First-principles data

When MnSn2 in I4/mcm is calculated with DFT (r2SCAN), the cell volume (Z = 4) is 252.8 Å³ and the volume per atom is 21.07 Å³.
We ran hybrid DFT (HSE06) on PbSr<sub>3</sub>O<sub>4</sub> in Amm2 and found that its cell volume is 278.2 Å³ and its number of atoms in the cell is 16.
When Yb5Co4Ge10 in P4/mbm is calculated with DFT (r2SCAN), the cell volume is 665.8 Å³ and the number of atoms in the cell is 38.
We ran DFT (r2SCAN) on Ti<sub>2</sub>Nd<sub>2</sub>O<sub>7</sub> in P2<sub>1</sub> and found that its cell volume is 545.6 Å³ and its number of atoms in the cell is 44.